First-principles data

r²SCAN+SOC gives CB electrons in Ba$_{3}$Nb$_{6}$Si$_{4}$O$_{26}$ [P$\bar{6}$2m] a thermoelectric power (TEP) at room temperature with doping of 1e+18 per cubic centimetre of -634 μV/K, a thermoelectric power (TEP) at room temperature with doping of 1e+19 per cubic centimetre of -435 μV/K, a thermoelectric power (TEP) at room temperature with doping of 1e+20 per cubic centimetre of -237 μV/K and a thermoelectric power (TEP) at room temperature with doping of 1e+21 per cubic centimetre of -34 μV/K.
HSE06+SOC predicts that CB electrons in C$_{16}$H$_{16}$CdN$_{6}$O$_{8}$ [P$\bar{1}$] (remark: The electrons are so heavy that they may hop rather than move in bands, which the calculation assumes) has a thermoelectric power (TEP) at room temperature with doping of 1e+18 per cubic centimetre of -727 μV/K, a thermoelectric power (TEP) at room temperature with doping of 1e+19 per cubic centimetre of -529 μV/K, a thermoelectric power (TEP) at room temperature with doping of 1e+20 per cubic centimetre of -330 μV/K and a thermoelectric power (TEP) at room temperature with doping of 1e+21 per cubic centimetre of -122 μV/K.
r²SCAN+U+SOC gives CB electrons in strontium nickelate [P6$_{3}$mc] a thermoelectric power (TEP) at room temperature with doping of 1e+18 per cubic centimetre of -721 μV/K, a thermoelectric power (TEP) at room temperature with doping of 1e+19 per cubic centimetre of -523 μV/K, a thermoelectric power (TEP) at room temperature with doping of 1e+20 per cubic centimetre of -326 μV/K and a thermoelectric power (TEP) at room temperature with doping of 1e+21 per cubic centimetre of -142 μV/K.
r²SCAN+SOC gives p-type carriers in Mg$_{3}$Hf$_{2}$TiN$_{6}$ (magnesium hafnium titanium nitride) [C2/m] (remark: The undoped crystal's own electrons and holes change the coefficient by 10 μV/K or more up to 10¹⁸ per cm³ at 900 K, and the second set's often at heavier doping and lower temperature too. Those values hang on the gap, and on giving electrons and holes the same relaxation time. r2SCAN usually makes a gap too narrow. HSE06 gives these bands a gap of 1.73 eV) a thermoelectric power (TEP) at room temperature with doping of 1e+18 per cubic centimetre of 489 μV/K, a thermoelectric power (TEP) at room temperature with doping of 1e+19 per cubic centimetre of 300 μV/K, a thermoelectric power (TEP) at room temperature with doping of 1e+20 per cubic centimetre of 155 μV/K and a thermoelectric power (TEP) at room temperature with doping of 1e+21 per cubic centimetre of 76 μV/K.